Task: estimate the r²SCAN result for the 237Np Mössbauer parameters of Rb2NpO2F4 (space group C2/m, no. 12).
Answer: chemical isomer shift of neptunium with respect to NpAl2 -53 mm/s

Task: estimate the r²SCAN result for the 237Np Mössbauer parameters of Na3YNp2S6 (space group C2/m, no. 12).
Answer: chemical isomer shift of neptunium with respect to NpAl2 22 mm/s

Task: estimate the r2SCAN+rVV10 result for the 237Np Mössbauer parameters of Na3La2NpTe6 (space group C2/m, no. 12).
Answer: chemical isomer shift of neptunium with respect to NpAl2 25 mm/s